First-principles data

We ran r2SCAN+rVV10 on K6OBr4 (R-3c) and found that its electron effective mass m* is 0.41 mₑ.